r2SCAN run on orthorhombic Ag₂Zn₅Al [Pbam], +2% (010) biaxial strain finished: average DOS within approximately ±0.4 eV of the Fermi level = 0.281 states/eV per atom, mean in-plane stress σ∥ (positive = tensile) = 2.383 GPa
HSE12s run on trigonal ZrMo₃S₆Te₂ [P3m1] finished: average DOS within approximately ±0.4 eV of the Fermi level = 0.148 states/eV per atom
r2SCAN run on rhombohedral Ti₆NbMoC₄ [R3m], Hf at the Ti position (site 1 of 2), 1 out of 12 finished: average DOS within approximately ±0.4 eV of the Fermi level = 0.681 states/eV per atom
SOGGA run on tetragonal CaZn₃Al [I4mm], In at the Zn position (4-fold site), 1 out of 15 finished: average DOS within approximately ±0.4 eV of the Fermi level = 0.406 states/eV per atom
MS0 run on cubic RhIn₂ [Fm3̄m] finished: average DOS within approximately ±0.4 eV of the Fermi level = 0.492 states/eV per atom
HSE06 run on orthorhombic ScGe₃ [Cmcm] finished: average DOS within approximately ±0.4 eV of the Fermi level = 0.287 states/eV per atom
LDA run on triclinic Na₂TiNi₂S₄ [P1̄] finished: average DOS within approximately ±0.4 eV of the Fermi level = 0.618 states/eV per atom
HSE06 run on BaZnIn3 [I4mm], neutral In-on-Ba antisite, 25-atom cell finished: average DOS within approximately ±0.4 eV of the Fermi level = 0.342 states/eV per atom